Computed values

Q: What does r2SCAN + SOC give for monoclinic Ba4Au2AsP [P2/m] (remark: The undoped crystal's own electrons and holes change the coefficient by 10 μV/K or more up to 10¹⁹ per cm³ at 600 K and up to 10²⁰ at 900 K, and the second set's often at heavier doping and lower temperature too. Those values, of which some even have their sign reversed, hang on the gap, and on giving electrons and holes the same relaxation time. r2SCAN usually makes a gap too narrow. HSE06 gives these bands a gap of 0.93 eV)?
A: The undoped Seebeck coefficient (600 K) is -559 μV/K and the undoped Seebeck coefficient (900 K) is -397 μV/K.

Task: estimate the r2SCAN+rVV10 result for triclinic C22H38F6MnN8O4P [P-1].
Answer: electron mass (at 21° from [110]) 19 m_e

Task: estimate the HSE06 + SOC result for the In0.1875Ga0.8125As0.625P0.125Sb0.25/MgSe heterojunction grown on InP(110).
Answer: hole barrier from the first layer into the second 2.182 eV, calculated first layer's gap 0.566 eV and calculated second layer's gap 3.533 eV

Task: estimate the GGA-PBEsol result for trigonal Nb6CN5 [P-31m].
Answer: formation energy -1.21 eV/atom